First-principles data

| crystal | space group | functional | remark | result |
|---|---|---|---|---|
| Be4MgTe5 | I-4m2, No. 119 | DFT (PBEsol) | - | aggregate shear-wave velocity VS 2.460 km/s; Debye temperature ΘD from the average sound velocity 282.2 K |
| Sn2GeSi7 | Imm2, No. 44 | HSE06 hybrid DFT | doubtful: it includes the strain energy of another functional's geometry | ΔEf 0.10 eV per atom |